First-principles data

CsAgZn2Cl6 (No. 15)
functional: r²SCAN+rVV10
zinc electric field gradient (Vzz): 4.11 ×10²¹ V/m²
(Vxx − Vyy)/Vzz at the Zn site: 0.95
absolute value of the nuclear quadrupole coupling constant of zinc: 12.1 MHz
highest Zn NQR frequency: 3.23 MHz

Sc2MgZr2 (No. 164)
functional: r2SCAN
real part of the dielectric function at 633 nm: -3.8
imaginary permittivity ε″ at 633 nm: 21

K2HgZn2Se4 (No. 12)
functional: r²SCAN+rVV10 shifted to the HSE06 gap
refractive index extrapolated to infinite wavelength: 2.42
electronic dielectric constant: 5.86
n at 589 nm: 2.64
birefringence Δn at long wavelengths: 0.183
birefringence value (Δn) at λ = 589 nm: 0.248
direct optical absorption onset E_onset at 1 μm⁻¹: 2.41 eV

ZrTaNb (No. 156), (0001) biaxial strain, ε = -3.6%
functional: PBEsol
D(E) averaged from about 0.2 eV below to about 0.2 eV above EF: 1.237 states/eV per atom
⟨vF⟩: 3.221 10⁵ m/s
E_strain: 33.13 meV atom⁻¹
average of the two in-plane principal stresses (tension taken as positive): -7.541 GPa

2Ha-tantalum(IV) selenide
functional: r²SCAN+rVV10
modulus of elasticity in shear: 29.7 GPa
elastic modulus (E): 73.4 GPa
Poisson ratio: 0.24
D_calc: 8.43 g/cm³
bulk modulus: 34.3 GPa
universal anisotropy index (5G_V/GR + KV/KR − 6): 4.4
experimental value: density 8.66 g/cm³ (2H); TaSe2 (phase not stated): bulk modulus 44 GPa

Sr2Mg3HgBi4 (No. 12), start: HSE06
functional: G0W0 from HSE06 with spin-orbit coupling
G₀W₀ margin of the topological class: 0.03 eV
E_inv (G0W0, negative for inverted bands): -0.03 eV
lasting inversion energy from one-shot GW: -0.03 eV

TiFe2Pt (No. 123), (0 0 1) facet, outermost layer 2 Fe, subsurface TiPt
functional: r2SCAN
workfunction: 4.37 eV

Sr3LaFe2Ta2O12 (P1)
functional: r²SCAN+U
E_hull: 5 meV atom⁻¹
D_calc: 6.95 g/cm³
E_form (SOC): -3.085 eV atom⁻¹